Simulation summary

According to r2SCAN+U, Ca3Fe2O5 [P1] has a computed band gap of 2.4 eV.